DFT results

- 4H-SiC, at 5 GPa: r2SCAN entropy at 298.15 K 15.874 J/(mol K); vs expt.: SiC (phase not stated) at ambient pressure: standard entropy = 16.6 J/(mol K) (298 K)
- SnMoNb<sub>6</sub> in Pm-3: PBEsol+DMFT γ<sub>el</sub> 12.192 mJ/(mol K²)
- GaRu<sub>5</sub>Zr<sub>2</sub>Si<sub>2</sub> in P4/mbm: r2SCAN formation energy relative to the convex hull 0.0 meV atom⁻¹, cohesive energy 6.24 eV atom⁻¹, density of states at the Fermi level 0.34 per eV per atom, Sommerfeld parameter γ from the bare DOS at E<sub>F</sub> 8.0 mJ/(mol K²), calculated density 9.01 g/cc
- IrCa<sub>4</sub>O<sub>6</sub> in R-3c: r2SCAN vibrational entropy at 50 K 11 J/(mol K), vibrational entropy at 100 K 52 J/(mol K), vibrational entropy at 200 K 148 J/(mol K), vibrational entropy at 298 K 231 J/(mol K), vibrational entropy at 600 K 403 J/(mol K), vibrational entropy at 1000 K 538 J/(mol K)
- K3Zn2IrO6 in C2/m: r2SCAN formation energy relative to the convex hull 74 meV atom⁻¹, cohesive energy 3.87 eV atom⁻¹, density of states at the Fermi level 0.11 per eV per atom, Sommerfeld parameter γ from the bare DOS at E<sub>F</sub> 3.1 mJ/(mol K²), calculated density 5.79 g/cc, formation enthalpy with spin-orbit coupling -1.409 eV atom⁻¹
- Ga<sub>3</sub>Co<sub>2</sub>Ti<sub>3</sub> in P-62m: PBEsol+DMFT at 600 K with a fixed double counting magnetic-ion share of the DMFT DOS at the gap edge where that share is smaller (0 if gapless or if a wide band sets the gap) 0.00 %, electronic heat capacity coefficient by DMFT 11.52 mJ/(mol K²)
- Cu<sub>9</sub>Al<sub>4</sub> alloyed with Au at 4 of 36 Cu positions: r2SCAN reaction volume change ΔV/V<sub>0</sub> (elements → compound) -3.58 %, formation enthalpy ΔH<sub>f</sub> -0.244 eV/atom, energy with respect to the most stable combination of other phases 0.00088 eV/atom
- Hf in P6<sub>3</sub>/mmc: r2SCAN formation energy relative to the convex hull 55 meV atom⁻¹, cohesive energy 6.31 eV atom⁻¹, density of states at the Fermi level 1.04 per eV per atom, Sommerfeld parameter γ from the bare DOS at E<sub>F</sub> 2.46 mJ/(mol K²), calculated density 13.17 g/cc, formation enthalpy with spin-orbit coupling 0.054 eV atom⁻¹; vs expt.: Hf (hex, P63/mmc): Sommerfeld coefficient = 2.16 mJ/(mol K²); Hf (hexagonal, P63/mmc): cohesive energy = 6.44 eV per atom; Hf (α, P63/mmc): density = 13.3 g/cm³